Calculated properties

Au₅Fe (P6̄2m) by r2SCAN meta-GGA => principal component of the electric field gradient at the iron site -3.14 ×10²¹ V/m², EFG asymmetry parameter η at the Fe site 0.00
Ga₂PdLa₈ (C2/m) by r2SCAN meta-GGA => principal component of the electric field gradient at the palladium site 4.38 ×10²¹ V/m², EFG asymmetry parameter η at the Pd site 0.65, modulus of the palladium nuclear quadrupole coupling e²Qq/h 69.9 MHz, Pd NQR frequency ν_NQR (highest line) 19.6 MHz, principal component of the electric field gradient at the gallium site -2.53 ×10²¹ V/m², EFG asymmetry parameter η at the Ga site 0.88
PtNiY₆ (Pmc2₁) by r2SCAN meta-GGA => principal component of the electric field gradient at the nickel site 6.61 ×10²¹ V/m², EFG asymmetry parameter η at the Ni site 0.56, modulus of the nickel nuclear quadrupole coupling e²Qq/h 25.9 MHz, Ni NQR frequency ν_NQR (highest line) 13.6 MHz
Ir₂LaSi₄ (Pnma) by r2SCAN meta-GGA => principal component of the electric field gradient at the lanthanum site 5.40 ×10²¹ V/m², modulus of the lanthanum nuclear quadrupole coupling e²Qq/h 26.9 MHz, La NQR frequency ν_NQR (highest line) 5.76 MHz
MgY₂C (P6₃/mmc) by r2SCAN meta-GGA => principal component of the electric field gradient at the yttrium site 0.63 ×10²¹ V/m², EFG asymmetry parameter η at the Y site 0.00, principal component of the electric field gradient at the magnesium site -1.35 ×10²¹ V/m², EFG asymmetry parameter η at the Mg site 0.00, modulus of the magnesium nuclear quadrupole coupling e²Qq/h 6.48 MHz, Mg NQR frequency ν_NQR (highest line) 1.94 MHz
Hf4N3S (P63/mmc) by r2SCAN meta-GGA => principal component of the electric field gradient at the sulfur site 5.71 ×10²¹ V/m², EFG asymmetry parameter η at the S site 0.00, modulus of the sulfur nuclear quadrupole coupling e²Qq/h 9.58 MHz, S NQR frequency ν_NQR (highest line) 4.79 MHz
Al₄AuPt₃Sr₂ (P4̄m2) by r2SCAN meta-GGA => principal component of the electric field gradient at the strontium site 2.10 ×10²¹ V/m², EFG asymmetry parameter η at the Sr site 0.18, modulus of the strontium nuclear quadrupole coupling e²Qq/h 15.5 MHz, Sr NQR frequency ν_NQR (highest line) 2.58 MHz
NbScBa₂S₆ (R3̄m) by r2SCAN meta-GGA => principal component of the electric field gradient at the scandium site -0.93 ×10²¹ V/m², EFG asymmetry parameter η at the Sc site 0.00, modulus of the scandium nuclear quadrupole coupling e²Qq/h 4.95 MHz, Sc NQR frequency ν_NQR (highest line) 1.06 MHz
silver(I) oxalate (AgCO₂) (P2₁/c) by r2SCAN meta-GGA => principal component of the electric field gradient at the silver site 9.20 ×10²¹ V/m², EFG asymmetry parameter η at the Ag site 0.96, principal component of the electric field gradient at the carbon site 3.48 ×10²¹ V/m², EFG asymmetry parameter η at the C site 0.27
Ga₅Co₁₀Mn₄V (R3̄m) by r2SCAN meta-GGA => principal component of the electric field gradient at the vanadium site 1.05 ×10²¹ V/m², EFG asymmetry parameter η at the V site 0.00, modulus of the vanadium nuclear quadrupole coupling e²Qq/h 1.32 MHz, V NQR frequency ν_NQR (highest line) 0.282 MHz
AlTa₄SiC₂ (P6̄m2) by r2SCAN meta-GGA => principal component of the electric field gradient at the carbon site 0.01 ×10²¹ V/m²
CeCuCd (P-62m) by r2SCAN meta-GGA => principal component of the electric field gradient at the cadmium site 1.11 ×10²¹ V/m², EFG asymmetry parameter η at the Cd site 0.65